According to DFT-r2SCAN, Pd2CuHg (space group I4/mmm) has a ρ of 12.85 g cm⁻³, an energy of cohesion of 3.30 eV/atom and a DOS at the Fermi level of 0.242 per eV per atom.